Calculated properties

When SrAl2Ge2O8 in No. 147 is calculated with r2SCAN (remark: doubtful: two programs disagree under PBEsol), the average κ_L at 300 K is 4.626 W/m-K, the phonon thermal conductivity perpendicular to the c-axis at 300 K is 4.996 W/m-K, the κ_L along the c axis at 300 K is 3.885 W/m-K and the orientation-averaged phonon thermal conductivity at 300 K for isotopically pure material is 4.652 W/m-K. We ran r2SCAN on zinc telluride (ZnTe) in No. 216 (under an applied pressure of 2 GPa) (remark: doubtful) and found that its average κ_L at 300 K is 24.39 W/m-K and its orientation-averaged phonon thermal conductivity at 300 K for isotopically pure material is 25.82 W/m-K. When ZnTe (cubic, F-43m) at ambient pressure is measured, the thermal conductivity is 0.18 W/(cm K), or 18 W/(m K) (300 K). When HfSn3S8 in R-3m is calculated with PET-MAD-S 1.6 (machine-learned potential), the average κ_L at 300 K is 5.481 W/m-K, the phonon thermal conductivity perpendicular to the c-axis at 300 K is 4.757 W/m-K, the κ_L along the c axis at 300 K is 6.931 W/m-K and the orientation-averaged phonon thermal conductivity at 300 K for isotopically pure material is 5.549 W/m-K. When ordered Si0.5Sn0.5O2 in No. 65 is calculated with PET-OMAD-S (machine-learned potential), the average κ_L at 300 K is 30.89 W/m-K and the orientation-averaged phonon thermal conductivity at 300 K for isotopically pure material is 32.22 W/m-K. We ran r2SCAN on Sn2HfSiO8 in No. 12 (remark: doubtful) and found that its average κ_L at 300 K is 9.818 W/m-K and its orientation-averaged phonon thermal conductivity at 300 K for isotopically pure material is 9.930 W/m-K. We ran r2SCAN on AgIn3P2Se2 in No. 115 (remark: doubtful) and found that its average κ_L at 300 K is 2.269 W/m-K, its phonon thermal conductivity perpendicular to the c-axis at 300 K is 2.787 W/m-K and its orientation-averaged phonon thermal conductivity at 300 K for isotopically pure material is 2.279 W/m-K. When NaInSe2 in No. 166 is calculated with PET-MAD-S 1.6 (machine-learned potential), the average κ_L at 300 K is 1.986 W/m-K, the phonon thermal conductivity perpendicular to the c-axis at 300 K is 2.390 W/m-K, the κ_L along the c axis at 300 K is 1.179 W/m-K and the orientation-averaged phonon thermal conductivity at 300 K for isotopically pure material is 1.998 W/m-K. When Mg4CdZnO6 in No. 164 is calculated with r2SCAN (remark: doubtful: the result may have an error that comes from the set-up or the analysis), the average κ_L at 300 K is 9.646 W/m-K, the κ_L along the c axis at 300 K is 5.675 W/m-K and the orientation-averaged phonon thermal conductivity at 300 K for isotopically pure material is 9.977 W/m-K. We ran PET-OMat-S (machine-learned potential) on barium monotelluride (BaTe) in No. 194 and found that its average κ_L at 300 K is 2.747 W/m-K, its phonon thermal conductivity perpendicular to the c-axis at 300 K is 2.400 W/m-K, its κ_L along the c axis at 300 K is 3.442 W/m-K and its orientation-averaged phonon thermal conductivity at 300 K for isotopically pure material is 2.784 W/m-K. When ordered Sc0.75In0.25N in No. 221 is calculated with PET-OMat-S (machine-learned potential), the average κ_L at 300 K is 14.46 W/m-K and the orientation-averaged phonon thermal conductivity at 300 K for isotopically pure material is 14.47 W/m-K.